Computed values

Formula; Symmetry; Functional; Remark; Stabilization energy due to electron self-trapping [eV]
AgTaWO6; R3; r2SCAN; no self-trapped carrier was found; 0.00